Computed values

crystal, symmetry, case, theory, highest power factor over relaxation time (300 K) [×10¹⁰ W/(m K² s)], highest power factor over relaxation time (600 K) [×10¹⁰ W/(m K² s)], highest power factor over relaxation time (900 K) [×10¹⁰ W/(m K² s)]
Ba2MgS3, Pnma, electron transport, r2SCAN + spin-orbit coupling, 3.0, 8.1, 14